DFT results

Formula & Space group & Functional & Result \\
\hline
YScO2(O2) & Cm & r2SCAN meta-GGA & electron Fröhlich coupling constant 3.48; electron polaron binding energy E$_{p}$ 262 meV; α$_{h}$ 3.34; polaron binding energy E$_{p}$ (holes) 250 meV; polaron-renormalised hole mass 4.7 m_e; mean energy of the longitudinal polar phonons 71 meV \\
monoclinic AgSnO5As & #15 & r2SCAN meta-GGA & electron Fröhlich coupling constant 1.61; electron polaron binding energy E$_{p}$ 82 meV; effective mass of the electron polaron 0.43 m_e; α$_{h}$ 5.26; polaron binding energy E$_{p}$ (holes) 281 meV; polaron-renormalised hole mass 16 m_e \\
Al$_{2}$SeO$_{6}$ & Pnnm, #58 & r2SCAN meta-GGA & electron Fröhlich coupling constant 1.85; electron polaron binding energy E$_{p}$ 181 meV; effective mass of the electron polaron 1.0 m_e; α$_{h}$ 3.05; polaron binding energy E$_{p}$ (holes) 304 meV; polaron-renormalised hole mass 3.8 m_e \\
La$_{3}$NTe$_{3}$ & C2/m, #12 & r²SCAN+rVV10 and r²SCAN & electron Fröhlich coupling constant 1.57; electron polaron binding energy E$_{p}$ 37 meV; effective mass of the electron polaron 0.75 m_e; α$_{h}$ 1.93; polaron binding energy E$_{p}$ (holes) 47 meV; polaron-renormalised hole mass 1.2 m_e \\
actinium bromide & P6$_{3}$/m, #176 & r²SCAN+rVV10 and r²SCAN & electron Fröhlich coupling constant 3.17; electron polaron binding energy E$_{p}$ 66 meV; effective mass of the electron polaron 1.4 m_e; mean energy of the longitudinal polar phonons 20 meV \\
Sr$_{2}$Bi$_{2}$Te$_{5}$ & P-3m1, #164 & r²SCAN+rVV10 and r²SCAN & electron Fröhlich coupling constant 0.771; electron polaron binding energy E$_{p}$ 11 meV; effective mass of the electron polaron 0.24 m_e; mean energy of the longitudinal polar phonons 14 meV \\
MgScInS4 & Imma & r2SCAN meta-GGA & electron Fröhlich coupling constant 0.805; electron polaron binding energy E$_{p}$ 34 meV; effective mass of the electron polaron 0.28 m_e; mean energy of the longitudinal polar phonons 41 meV \\
Bi$_{2}$SeS$_{2}$ & R-3m, #166 & r²SCAN+rVV10 and r²SCAN & electron Fröhlich coupling constant 0.728; electron polaron binding energy E$_{p}$ 17 meV; effective mass of the electron polaron 0.25 m_e; α$_{h}$ 1.24; polaron binding energy E$_{p}$ (holes) 30 meV; polaron-renormalised hole mass 0.95 m_e \\
K2CdO2 & Pbcn & r2SCAN meta-GGA & electron Fröhlich coupling constant 2.65; electron polaron binding energy E$_{p}$ 99 meV; effective mass of the electron polaron 0.71 m_e; mean energy of the longitudinal polar phonons 36 meV \\